Simulation summary

C18H16Se2 [P21/c] / rVV10 / unit-cell volume 737.0 Å³ / number of atoms in the cell 72
Ta2VN3 [P-6] / SevenNet-0 (machine-learned potential) / unit-cell volume (Z = 1) 66.04 Å³
Ca2 Pt1 Si3 [Fmmm] / r²SCAN / unit-cell volume (Z = 8) 997.0 Å³
F4 Gd3 N2 Na1 [P-3m1] / GGA-PBE / unit-cell volume 148.6 Å³ / number of atoms in the cell 10 / volume per atom 14.86 Å³